We ran DFT-r2SCAN on zircon-type thorium orthogermanate (ThGeO4) and found that its heat capacity at 50 K and constant volume is 19.2 J/(mol K), its heat capacity at 100 K and constant volume is 52.8 J/(mol K), its heat capacity at 200 K and constant volume is 93.6 J/(mol K), its heat capacity at 298 K and constant volume is 114.6 J/(mol K), its heat capacity at 600 K and constant volume is 138.0 J/(mol K) and its heat capacity at 1000 K and constant volume is 145.2 J/(mol K). When MgLaSi2 (I41/amd) is calculated with DFT-r2SCAN, the heat capacity at 50 K and constant volume is 19.6 J/(mol K), the heat capacity at 100 K and constant volume is 52.0 J/(mol K), the heat capacity at 200 K and constant volume is 81.2 J/(mol K), the heat capacity at 298 K and constant volume is 90.4 J/(mol K), the heat capacity at 600 K and constant volume is 97.2 J/(mol K) and the heat capacity at 1000 K and constant volume is 98.8 J/(mol K). When BiYO3 (R-3) is calculated with DFT-r2SCAN, the heat capacity at 50 K and constant volume is 23.5 J/(mol K), the heat capacity at 100 K and constant volume is 53.0 J/(mol K), the heat capacity at 200 K and constant volume is 89.5 J/(mol K), the heat capacity at 298 K and constant volume is 105.5 J/(mol K), the heat capacity at 600 K and constant volume is 119.0 J/(mol K) and the heat capacity at 1000 K and constant volume is 122.5 J/(mol K). When LiCl·H2O (Cmcm) is calculated with DFT-r2SCAN, the heat capacity at 50 K and constant volume is 16.5 J/(mol K), the heat capacity at 100 K and constant volume is 41.5 J/(mol K), the heat capacity at 200 K and constant volume is 67.0 J/(mol K), the heat capacity at 298 K and constant volume is 80.5 J/(mol K), the heat capacity at 600 K and constant volume is 96.5 J/(mol K) and the heat capacity at 1000 K and constant volume is 105.5 J/(mol K). In experiments on LiCl(H2O) (phase not stated), the heat capacity is 23.5 cal/(mol K) (279 to 360 K, mean over temperature range). We ran r2SCAN+U on cubic Cr3B7O13Cl and found that its heat capacity at 50 K and constant volume is 36 J/(mol K), its heat capacity at 100 K and constant volume is 101 J/(mol K), its heat capacity at 200 K and constant volume is 226 J/(mol K), its heat capacity at 298 K and constant volume is 324 J/(mol K), its heat capacity at 600 K and constant volume is 485 J/(mol K) and its heat capacity at 1000 K and constant volume is 552 J/(mol K). We ran DFT-r2SCAN on TiLuO3Cl (C2/m) and found that its heat capacity at 50 K and constant volume is 22.2 J/(mol K), its heat capacity at 100 K and constant volume is 55.2 J/(mol K), its heat capacity at 200 K and constant volume is 97.2 J/(mol K), its heat capacity at 298 K and constant volume is 118.8 J/(mol K), its heat capacity at 600 K and constant volume is 139.8 J/(mol K) and its heat capacity at 1000 K and constant volume is 145.8 J/(mol K). When mercury(I) nitrite (P21/c) is calculated with r2SCAN+rVV10, the heat capacity at 50 K and constant volume is 1.01 k_B per atom, the heat capacity at 100 K and constant volume is 1.58 k_B per atom, the heat capacity at 200 K and constant volume is 2.02 k_B per atom, the heat capacity at 298 K and constant volume is 2.23 k_B per atom, the heat capacity at 600 K and constant volume is 2.62 k_B per atom and the heat capacity at 1000 K and constant volume is 2.84 k_B per atom. We ran DFT-r2SCAN on Lu2TiO5 (Pnma) and found that its heat capacity at 50 K and constant volume is 24.8 J/(mol K), its heat capacity at 100 K and constant volume is 64.8 J/(mol K), its heat capacity at 200 K and constant volume is 122.4 J/(mol K), its heat capacity at 298 K and constant volume is 153.6 J/(mol K), its heat capacity at 600 K and constant volume is 184.8 J/(mol K) and its heat capacity at 1000 K and constant volume is 194.4 J/(mol K). When Ti4CaO9 (P4/n) is calculated with DFT-r2SCAN, the heat capacity at 50 K and constant volume is 28 J/(mol K), the heat capacity at 100 K and constant volume is 97 J/(mol K), the heat capacity at 200 K and constant volume is 200 J/(mol K), the heat capacity at 298 K and constant volume is 256 J/(mol K), the heat capacity at 600 K and constant volume is 318 J/(mol K) and the heat capacity at 1000 K and constant volume is 337 J/(mol K). We ran DFT-r2SCAN on RuPdF6 (R-3) and found that its heat capacity at 50 K and constant volume is 34.4 J/(mol K), its heat capacity at 100 K and constant volume is 81.6 J/(mol K), its heat capacity at 200 K and constant volume is 139.2 J/(mol K), its heat capacity at 298 K and constant volume is 165.6 J/(mol K), its heat capacity at 600 K and constant volume is 189.6 J/(mol K) and its heat capacity at 1000 K and constant volume is 196.0 J/(mol K). We ran DFT-r2SCAN on BaMg2P2O8 (R-3) and found that its heat capacity at 50 K and constant volume is 30 J/(mol K), its heat capacity at 100 K and constant volume is 81 J/(mol K), its heat capacity at 200 K and constant volume is 164 J/(mol K), its heat capacity at 298 K and constant volume is 214 J/(mol K), its heat capacity at 600 K and constant volume is 282 J/(mol K) and its heat capacity at 1000 K and constant volume is 307 J/(mol K). We ran r2SCAN+rVV10 on wurtzite magnesium selenide (MgSe) (P63mc) and found that its heat capacity at 50 K and constant volume is 14.2 J/(mol K), its heat capacity at 100 K and constant volume is 28.0 J/(mol K), its heat capacity at 200 K and constant volume is 41.6 J/(mol K), its heat capacity at 298 K and constant volume is 45.8 J/(mol K), its heat capacity at 600 K and constant volume is 48.8 J/(mol K) and its heat capacity at 1000 K and constant volume is 49.4 J/(mol K). Experimentally, MgSe (rock salt, Fm-3m) has a heat capacity of 47.98 J/(mol K) (298 K). When Pd2MnZn2O8 (C2/m) is calculated with DFT-r2SCAN, the heat capacity at 50 K and constant volume is 30 J/(mol K), the heat capacity at 100 K and constant volume is 86 J/(mol K), the heat capacity at 200 K and constant volume is 182 J/(mol K), the heat capacity at 298 K and constant volume is 239 J/(mol K), the heat capacity at 600 K and constant volume is 298 J/(mol K) and the heat capacity at 1000 K and constant volume is 315 J/(mol K). When RbMnF4·H2O (C2/c) is calculated with r2SCAN+U, the heat capacity at 50 K and constant volume is 45.0 J/(mol K), the heat capacity at 100 K and constant volume is 89.1 J/(mol K), the heat capacity at 200 K and constant volume is 138.6 J/(mol K), the heat capacity at 298 K and constant volume is 162.9 J/(mol K), the heat capacity at 600 K and constant volume is 190.8 J/(mol K) and the heat capacity at 1000 K and constant volume is 203.4 J/(mol K). When chalcopyrite-type CuPN2 is calculated with DFT-r2SCAN, the heat capacity at 50 K and constant volume is 11.2 J/(mol K), the heat capacity at 100 K and constant volume is 26.0 J/(mol K), the heat capacity at 200 K and constant volume is 47.6 J/(mol K), the heat capacity at 298 K and constant volume is 63.6 J/(mol K), the heat capacity at 600 K and constant volume is 86.4 J/(mol K) and the heat capacity at 1000 K and constant volume is 94.4 J/(mol K). When In2TeSe2 (I41md) is calculated with r2SCAN+rVV10, the heat capacity at 50 K and constant volume is 57.0 J/(mol K), the heat capacity at 100 K and constant volume is 93.0 J/(mol K), the heat capacity at 200 K and constant volume is 114.5 J/(mol K), the heat capacity at 298 K and constant volume is 120.0 J/(mol K), the heat capacity at 600 K and constant volume is 123.5 J/(mol K) and the heat capacity at 1000 K and constant volume is 124.5 J/(mol K). We ran r2SCAN+rVV10 on BaSrAs4 (Pm) and found that its heat capacity at 50 K and constant volume is 63.0 J/(mol K), its heat capacity at 100 K and constant volume is 112.2 J/(mol K), its heat capacity at 200 K and constant volume is 138.0 J/(mol K), its heat capacity at 298 K and constant volume is 144.0 J/(mol K), its heat capacity at 600 K and constant volume is 148.2 J/(mol K) and its heat capacity at 1000 K and constant volume is 149.4 J/(mol K). When CuLaBaSe3 (Pnma) is calculated with r2SCAN+rVV10, the heat capacity at 50 K and constant volume is 67.2 J/(mol K), the heat capacity at 100 K and constant volume is 116.4 J/(mol K), the heat capacity at 200 K and constant volume is 139.8 J/(mol K), the heat capacity at 298 K and constant volume is 145.2 J/(mol K), the heat capacity at 600 K and constant volume is 148.8 J/(mol K) and the heat capacity at 1000 K and constant volume is 149.4 J/(mol K). When CsMn2V2O7Cl (Pma2) is calculated with r2SCAN+U, the heat capacity at 50 K and constant volume is 73 J/(mol K), the heat capacity at 100 K and constant volume is 142 J/(mol K), the heat capacity at 200 K and constant volume is 216 J/(mol K), the heat capacity at 298 K and constant volume is 254 J/(mol K), the heat capacity at 600 K and constant volume is 299 J/(mol K) and the heat capacity at 1000 K and constant volume is 315 J/(mol K). When SnH5C2PO3 (Cc) is calculated with r2SCAN+rVV10, the heat capacity at 50 K and constant volume is 36 J/(mol K), the heat capacity at 100 K and constant volume is 70 J/(mol K), the heat capacity at 200 K and constant volume is 112 J/(mol K), the heat capacity at 298 K and constant volume is 140 J/(mol K), the heat capacity at 600 K and constant volume is 203 J/(mol K) and the heat capacity at 1000 K and constant volume is 242 J/(mol K). When TiRhCa2O6 (P21/c) is calculated with DFT-r2SCAN, the heat capacity at 50 K and constant volume is 19 J/(mol K), the heat capacity at 100 K and constant volume is 75 J/(mol K), the heat capacity at 200 K and constant volume is 159 J/(mol K), the heat capacity at 298 K and constant volume is 198 J/(mol K), the heat capacity at 600 K and constant volume is 234 J/(mol K) and the heat capacity at 1000 K and constant volume is 244 J/(mol K). When C20H12MnN2O4 (C2/c) is calculated with r2SCAN+rVV10, the heat capacity at 50 K and constant volume is 78 J/(mol K), the heat capacity at 100 K and constant volume is 152 J/(mol K), the heat capacity at 200 K and constant volume is 265 J/(mol K), the heat capacity at 298 K and constant volume is 370 J/(mol K), the heat capacity at 600 K and constant volume is 624 J/(mol K) and the heat capacity at 1000 K and constant volume is 780 J/(mol K). We ran r2SCAN+rVV10 on SbAsP2 (Cm) and found that its heat capacity at 50 K and constant volume is 29.2 J/(mol K), its heat capacity at 100 K and constant volume is 55.2 J/(mol K), its heat capacity at 200 K and constant volume is 81.2 J/(mol K), its heat capacity at 298 K and constant volume is 90.4 J/(mol K), its heat capacity at 600 K and constant volume is 97.2 J/(mol K) and its heat capacity at 1000 K and constant volume is 98.8 J/(mol K). When La4N2Te3 (Pnma) is calculated with r2SCAN+rVV10, the heat capacity at 50 K and constant volume is 90.9 J/(mol K), the heat capacity at 100 K and constant volume is 149.4 J/(mol K), the heat capacity at 200 K and constant volume is 190.8 J/(mol K), the heat capacity at 298 K and constant volume is 207.0 J/(mol K), the heat capacity at 600 K and constant volume is 219.6 J/(mol K) and the heat capacity at 1000 K and constant volume is 222.3 J/(mol K).